Ca4Mg3H14 (P-62m) | DD-r2SCANH | minimum direct energy gap less the fundamental gap with the dielectric-dependent hybrid DD-r²SCANH 0.13 eV
orthorhombic B4Mg (Pnma) | DD-r2SCANH | minimum direct energy gap less the fundamental gap with the dielectric-dependent hybrid DD-r²SCANH 0.44 eV
orthorhombic O10Sn3Ti2 (Cmmm) | DD-r2SCANH with spin-orbit coupling | minimum direct energy gap less the fundamental gap with the dielectric-dependent hybrid DD-r²SCANH 0.00 eV